Simulation summary

According to r2SCAN+rVV10, K4NpS5 (I4/m) has a separation of the two highest valence bands in the VBM spin channel of 0.09 eV.

At the r2SCAN+U level, nickelaustinite (CaNi(AsO4)(OH)) shows a separation of the two highest valence bands in the VBM spin channel of 0.36 eV.

According to r2SCAN+U, NiGeSbO6 (P-31c) has a separation of the two highest valence bands in the VBM spin channel of 0.00 eV.

According to r2SCAN+U+rVV10, RbMgCoCl5 (C2/c) has a separation of the two highest valence bands in the VBM spin channel of 0.00 eV.